Crystal & Symmetry & Functional & Magnetic moment per formula unit [μB] \\
\hline
KFe2O4 & R-3, No. 148 & r²SCAN & 0.88 \\